HfTi2Ni3PdAs4 (Pm) was studied in r²SCAN with spin–orbit coupling (remark: The undoped crystal's own electrons and holes change the coefficient by 10 μV/K or more up to 10²⁰ per cm³ at 300 K, up to 10²¹ at 600 K and up to 10²¹ at 900 K, and the second set's often at heavier doping and lower temperature too. Those values, of which some even have their sign reversed, hang on the overlap, and on giving electrons and holes the same relaxation time. r2SCAN can close a real gap. HSE06 gives these bands no gap), where its thermoelectric power of the undoped crystal along its least conducting principal axis at 300 K equals -26 μV K⁻¹, its thermoelectric power of the undoped crystal along its least conducting principal axis at 600 K equals -62 μV K⁻¹ and its thermoelectric power of the undoped crystal along its least conducting principal axis at 900 K equals -87 μV K⁻¹.
Sr2PdZrO6 (P21/c) was studied in r²SCAN with spin–orbit coupling (remark: The undoped crystal's own electrons and holes change the coefficient by 10 μV/K or more up to 10¹⁸ per cm³ at 900 K, and the second set's often at heavier doping and lower temperature too. Those values hang on the gap, and on giving electrons and holes the same relaxation time. r2SCAN usually makes a gap too narrow. HSE06 gives these bands a gap of 2.92 eV), where its Seebeck coefficient α at 900 K without doping equals -764 μV K⁻¹.